Calculated properties

Crystal	Space group	Method	Plasmonic FOM (−Re ε/Im ε) at 633 nm	Solar energy absorption of an opaque layer [%]	VLT (10 nm film) [%]	Hyperbolic bandwidth [eV]	Mean interband ε″ (800–2500 nm)
GaAuFr	Cmce	DFT-r2SCAN	0.09	54	46	0.00	26